Simulation summary

formula & symmetry & case & functional & remark & result \\
\hline
tetragonal ordered InAs$_{0.5}$P$_{0.5}$ & I$\bar{4}$2d & $\mathrm{O_{As}}$ center & r2SCAN+rVV10 with HSE06 band edges & - & (+/0) donor level above the valence band 0.81 eV; (+/0) donor level below the conduction band 0.09 eV \\
tetragonal ordered Cd$_{0.5}$Zn$_{0.5}$S & I$\bar{4}$2d & evaluated at temperature T = 300 K & r2SCAN meta-GGA & - & 100 × F$_{cubic}$/F$_{harmonic}$ at classical thermal displacements 22; percentage of the inverse lifetime of heat-carrying phonons due to four-phonon collisions 20; percentage of lattice thermal conductivity from wave-like tunnelling 1 \\
monoclinic ordered Zr$_{0.5}$Ti$_{0.5}$Mn$_2$ & C2/m & - & r2SCAN meta-GGA & - & calculated band gap 0.00 eV \\
HfRhAl5 & P4/mmm & - & r2SCAN meta-GGA & - & density of states at the Fermi energy 0.29 per eV per atom \\
rhombohedral AlGeSe & R$\bar{3}$m & evaluated at temperature T = 600 K & r2SCAN+rVV10 & - & lattice thermal conductivity (k$_L$) 10 W/(m·K); isotope-pure lattice thermal conductivity (LTC) 11 W/(m·K); lattice thermal conductivity at a crystallite size of 100 nm 5.7 W/(m·K); thermal diffusivity due to phonons 6.1 mm²/s; C$_V$ 1.67 MJ/(m³ K); heat-capacity-weighted anharmonic linewidth-to-frequency ratio in percent 1.4 \\
tetragonal Ti$_2$MnRu & P4/mmm & - & r2SCAN meta-GGA & - & site-projected magnetic moment of Ti -0.47 Bohr magnetons; site-projected magnetic moment of Mn 1.77 Bohr magnetons; site-projected magnetic moment of Ru 0.16 Bohr magnetons \\
monoclinic RbGdBeF$_6$ & P2$_1$/m & - & r2SCAN meta-GGA & - & zz component of the Rb electric-field-gradient tensor in its principal axis system 1.58 ×10²¹ V/m²; EFG asymmetry (Rb) 0.47; Rb NQCC (absolute value) 5.09 MHz; highest Rb NQR frequency 2.63 MHz; zz component of the Gd electric-field-gradient tensor in its principal axis system 7.87 ×10²¹ V/m²; EFG asymmetry (Gd) 0.63 \\
orthorhombic cobalt phosphoselenide & Pbca & $\mathrm{N_{Se}}$ center & r2SCAN with HSE06 band edges & further charges may be stable & zero-phonon line for electron capture in charge state 0 0.89 eV; structural relaxation energy after a defect of charge 0 captures an electron 0.23 eV; average phonon energy for electron capture in charge state 0 34 meV; lower bound on the Huang–Rhys factor S for electron capture in charge state 0 6.8; classical electron capture barrier ΔE$_b$ (initial charge 0) 0.48 eV; vertical emission energy for radiative electron capture by the 0 state 0.66 eV \\
monoclinic Mg$_2$Zn$_4$Se$_5$Te & Cm & +2% biaxial strain parallel to (100) & PET-OMAD-S (machine-learned potential) & - & strain energy per atom 6.011 meV per atom; average of the two in-plane principal stresses (tension taken as positive) 1.906 GPa \\
hexagonal ScHf$_5$Zr$_3$ & P6$_3$/mcm & - & r2SCAN meta-GGA & - & resistivity × MFP, worst axis 26.4 ×10⁻¹⁶ Ω m² \\
Ta(110) on top of CoO-terminated delafossite-type PtCoO$_2$(01$\bar{1}$1) & - & - & r2SCAN+rVV10 & - & vertical distance across the interface 1.23 Å \\
CuMgBeAlS4 & Pc & - & r2SCAN meta-GGA & - & bulk modulus B$_0$ 81 GPa \\
KAtO3 & R3m & - & r2SCAN shifted to the HSE06 gap & - & calculated energy difference ΔE (absorption onset minus band gap) 0.02 eV; photon energy hν at the 10 per micron onset of direct absorption 2.87 eV; direct optical absorption coefficient α at λ = 589 nm 0.96 per μm; maximum theoretical PV efficiency for a 0.5-micrometer-thick absorber (direct absorption only) 20.0 % \\
Ba2Mg3Al & R-3m & - & HSE06 hybrid DFT & - & softest optical mode frequency at q = 0 (negative if unstable) 82.87 1/cm \\
Ba4MgTa10O30 & Imm2 & - & r2SCAN meta-GGA & - & dE_g/dP 19.1 meV/GPa; calculated band-gap deformation potential dE_g/d ln V -3.15 eV; K 165 GPa \\
trigonal SiO$_2$(01$\bar{1}$1) with a Li$_3$NbO$_4$(110) overlayer & - & - & r2SCAN+rVV10 with HSE06 band edges & - & valence band lineup (Li$_3$NbO$_4$ measured from SiO$_2$) 0.866 eV; conduction band lineup (Li$_3$NbO$_4$ measured from SiO$_2$) -1.51 eV \\
cubic SrPt$_4$Ag & F$\bar{4}$3m & (110)-oriented surface, terminated by half a layer of Pt, with SrPt$_2$Ag beneath & r2SCAN meta-GGA & - & isotropic surface stress f (tensile positive) 1.0 N/m \\
orthorhombic K$_2$BeVSe$_4$ & Fddd & - & r2SCAN+rVV10 & - & V/N 26.8 A^3/atom \\
hexagonal tungsten disulfide & P$\bar{6}$m2 & - & HSE06 + SOC & - & intrinsic Seebeck coefficient along the a axis at 900 K -176 μV K⁻¹ \\
MgZr$_2$ & - & slab cut parallel to the (10$\bar{1}$1) plane, approximately 14 Å thick, with Ca on the outermost Mg sites & DFT (PBEsol) & - & electron work function 3.42 eV \\
tetragonal BaMgAsF & P4/nmm & $\mathrm{As_{F}}$ center, in the growth environment that most promotes this defect & r2SCAN with HSE06 band edges & further charges may be stable & ΔE$_f$(q = +1) with the Fermi energy at the VBM 2.13 eV; ΔE$_f$(q = 0) with the Fermi energy at the VBM 2.95 eV; ΔE$_f$(q = -1) with the Fermi energy at the VBM 5.05 eV; ΔE$_f$(q = -2) with the Fermi energy at the VBM 6.98 eV \\
tetragonal Ti$_5$Fe$_2$AlC$_5$ & P4/mmm & j: 0.6, double counting: fixed, bands: pbesol, kelvin: 600 & PBEsol+DMFT at 600 K with J = 0.6 eV and a fixed double counting & - & DMFT magnetic-ion character of the band-edge states (lesser of the two edge values, 0 if there is no gap or a broad band defines it) 0.00 % \\
orthorhombic ScZr$_7$ & Immm & - & r2SCAN meta-GGA & - & second-order elastic constant C$_{44}$ 43.4 GPa; second-order elastic constant C$_{55}$ 35.5 GPa; second-order elastic constant C$_{66}$ 43.3 GPa \\
Sc4Ni3Ga & Im-3m & - & r2SCAN meta-GGA & - & density 5.39 g/cm^3; energy relative to competing phases 41 meV per atom; cohesive energy 4.59 eV/atom; DOS at E$_F$ 0.60 per eV per atom \\
tetragonal ordered MgSn$_{0.5}$Si$_{0.5}$P$_2$ & I$\bar{4}$ & $\mathrm{Ni_{Sn}}$ center, in the growth environment that most promotes this defect & r2SCAN with HSE06 band edges & - & ΔE$_f$(q = +2) with the Fermi energy at the VBM 2.33 eV; ΔE$_f$(q = +1) with the Fermi energy at the VBM 2.39 eV; ΔE$_f$(q = 0) with the Fermi energy at the VBM 2.84 eV; ΔE$_f$(q = -1) with the Fermi energy at the VBM 3.69 eV; ΔE$_f$(q = -2) with the Fermi energy at the VBM 5.43 eV; ΔE$_f$(q = -3) with the Fermi energy at the VBM 8.17 eV \\
PbYCuS3 & Pnma & - & r2SCAN meta-GGA & - & dE_g/dP -20.7 meV/GPa; calculated band-gap deformation potential dE_g/d ln V 1.24 eV; calculated dE_g^dir/d ln V 1.19 eV; K 59.7 GPa \\
orthorhombic ordered Ba$_{0.25}$Ca$_{0.75}$S & Cmmm & - & HSE06 hybrid DFT & - & V/N 25.6 A^3/atom \\
ZrCuGe & P4/nmm & - & r2SCAN meta-GGA & - & unit-cell edge length a 3.811 Å; lattice parameter c 6.721 Å; density 7.735 g/cm^3; mean nearest-neighbour distance 2.591 Å \\
BiMnPtO5 & Pbam & - & r2SCAN meta-GGA & - & formation energy per atom -1.33 eV/atom \\
monoclinic Cu$_2$ZnSnSe$_3$S & Cm & n-type conduction & HSE06 + SOC & - & maximum power factor divided by relaxation time at 300 K with a Seebeck coefficient magnitude of at least 100 μV/K 1.2 ×10¹⁰ W/(m K² s); maximum power factor divided by relaxation time at 600 K with a Seebeck coefficient magnitude of at least 100 μV/K 4.3 ×10¹⁰ W/(m K² s); maximum power factor divided by relaxation time at 900 K with a Seebeck coefficient magnitude of at least 100 μV/K 21 ×10¹⁰ W/(m K² s) \\
trigonal Fr$_6$Po$_2$O & P$\bar{3}$m1 & - & r2SCAN+rVV10 & - & formation energy per atom -1.12 eV/atom \\
CaHf$_2$MgO$_6$ & Pmc2$_1$, no. 26 & interstitial Cu atom (Cu$_\text{i}$) & r2SCAN, against HSE06's band edges & - & donor level below the CBM 1.64 eV; acceptor charge transition level referenced to the VBM 4.68 eV; deepest defect energy level (above the VBM or below the CBM, whichever is closer) 1.97 eV \\